First-principles data

| Formula | Space group | Case | Theory | Remark | Result |
|---|---|---|---|---|---|
| LaIrGe | P213 | - | r²SCAN | - | N_5d(E_F) of La in states/(eV·La atom) 0.30; N_4f(E_F) of La in states/(eV·La atom) 0.040; N_5d(E_F) of Ir in states/(eV·Ir atom) 0.22; N_4s(E_F) of Ge in states/(eV·Ge atom) 0.012; N_4p(E_F) of Ge in states/(eV·Ge atom) 0.20 |
| scandium carbodiimide | R-3c | hole carriers | r2SCAN + SOC | - | S (900 K, doping 1e+18 cm⁻³) 859 μV K⁻¹; S (900 K, doping 1e+19 cm⁻³) 661 μV K⁻¹; S (900 K, doping 1e+20 cm⁻³) 462 μV K⁻¹; S (900 K, doping 1e+21 cm⁻³) 262 μV K⁻¹ |
| HfRu6Sc5 | Immm | - | r²SCAN | - | unscreened free-carrier plasma energy ħω_p 6.47 eV; lowest principal unscreened plasma frequency 6.20 eV; energy of the lowest plasmon mode 11.38 eV; total solar absorptance of an opaque surface 41 %; daylight transmittance of a 10 nm film 32 %; spectral width of the hyperbolic regime 0.00 eV |
| LaAgMo2O8 | I-4 | - | r2SCAN+rVV10 | - | atomic volume 14 Å^3/atom |
| hexagonal yttrium(III) hydride | P63cm | - | r²SCAN | - | B/G ratio 1.40; longitudinal speed of sound 6.30 km s⁻¹; transverse sound velocity 3.81 km s⁻¹; average speed of sound 4.21 km s⁻¹; T_Debye 591 K; minimum lattice thermal conductivity κ_min 1.7 W/m-K |
| SrPbCdO4 | P2/m | - | r²SCAN | - | r²SCAN bandgap excluding SOC 1.32 eV |
| chalcopyrite AgAlSe2 | I-42d | - | r²SCAN | - | bulk modulus B 59 GPa |
| bismuth tetrathiophosphate | Ibca | Zr on the Bi site (Zr(Bi)), 8e site (0, 0.25, 0.11) | DD-RSH-CAM | further charges may be stable | (+1/0) charge transition level above the VBM 2.30 eV; (+1/0) charge transition level below the CBM 0.22 eV |
| BCaPt2Rh | P4/mmm | - | r²SCAN | - | N(E_F) with SOC 0.07 per eV per atom; atomisation energy per atom including spin-orbit effects 5.43 eV atom⁻¹ |
| Ce2N3Os | Immm | - | r²SCAN | - | N(E_F) with SOC 0.66 per eV per atom |
| CdRh2O4 | Fd-3m | at 300 K | r²SCAN | - | third- to second-order force ratio F_3/F_2 in percent at classical thermal displacements 14; percentage of the inverse lifetime of heat-carrying phonons due to four-phonon collisions 4; off-diagonal contribution to lattice thermal conductivity in percent 2 |
| NaEu2Te3 | C2/c | - | r2SCAN+rVV10 | - | bulk resistivity times mean free path along the axis where the product is largest 92.7 ×10⁻¹⁶ Ω m²; transport spin polarisation 100 % |